DFT results

formula  symmetry  case  method  result
HfMoTa₄  #12  -  DFT (r2SCAN)  zz component of the Hf electric-field-gradient tensor in its principal axis system -4.99 ×10²¹ V/m²; (Vxx − Vyy)/Vzz at the Hf site 0.15; magnitude of e²qQ/h at the Hf site 407 MHz; highest ν_NQR(Hf) 87.0 MHz; zz component of the Mo electric-field-gradient tensor in its principal axis system 3.35 ×10²¹ V/m²; (Vxx − Vyy)/Vzz at the Mo site 0.13
V5B2S  I4/mcm  -  DFT (r2SCAN)  average Bader volume of V 9.7 Å³; average Bader volume of B 10.2 Å³; average Bader volume of S 15.8 Å³
Al₂BaTe₄  #66  p-type conduction  r2SCAN with spin–orbit coupling  thermopower at 600 K for a doping level of 1e+18 cm⁻³ 636 μV K⁻¹; thermopower at 600 K for a doping level of 1e+19 cm⁻³ 438 μV K⁻¹; thermopower at 600 K for a doping level of 1e+20 cm⁻³ 245 μV K⁻¹; thermopower at 600 K for a doping level of 1e+21 cm⁻³ 84 μV K⁻¹
Al₂CS  #115  -  DFT (r2SCAN)  static dielectric constant 9.9
InPTe4  P-42c  -  r2SCAN+rVV10  11 component of the elastic stiffness tensor in Voigt notation 40.2 GPa; 12 component of the elastic stiffness tensor in Voigt notation 3.1 GPa; 13 component of the elastic stiffness tensor in Voigt notation 8.8 GPa; 33 component of the elastic stiffness tensor in Voigt notation 21.6 GPa; 44 component of the elastic stiffness tensor in Voigt notation 7.5 GPa; 66 component of the elastic stiffness tensor in Voigt notation 1.0 GPa
BiInPt₆  #123  -  DFT (r2SCAN)  density of states at the Fermi level with spin-orbit coupling 0.42 per eV per atom
holmium oxysulfate  #15  -  DFT (r2SCAN)  phonon free energy Fph(50 K) 82 meV/atom; phonon free energy Fph(100 K) 80 meV/atom; phonon free energy Fph(200 K) 71 meV/atom; phonon free energy Fph(298 K) 55 meV/atom; phonon free energy Fph(600 K) -28 meV/atom; phonon free energy Fph(1000 K) -190 meV/atom
PaPt5  F-43m  -  DFT (r2SCAN)  Drude plasma frequency 3.34 eV; Fermi-surface rms average of vF 4.46 ×10⁵ m/s; ρλ 21.0 ×10⁻¹⁶ Ω m²
AlCrNiO₄  #91  evaluated at temperature T = 300 K  r2SCAN+U  a-axis lattice thermal conductivity 44 W/(m·K); κL,b 44 W/(m·K); lattice thermal conductivity along the c axis 44 W/(m·K)
Se₃Sn  #11  -  optB86b-vdW  monolayer ionization potential 5.27 eV; ΔE_vac across an isolated layer 0.00 eV; calculated band gap shift of the free-standing single layer relative to the bulk 0.00 eV; isolated-layer net areal moment density m/A 0 μB per nm²; layer exfoliation energy 38.9 meV Å⁻²
C₃Cs₄O₁₁U  #15  -  DFT (r2SCAN)  calculated minimum direct band gap 2.51 eV; calculated energy gap including spin-orbit interaction 2.32 eV
Sr3In4Ga2  C2/m  -  DFT (r2SCAN)  reflectance (λ = 450 nm) 58 %; reflectance (λ = 550 nm) 61 %; reflectance (λ = 633 nm) 58 %; reflectance (λ = 650 nm) 58 %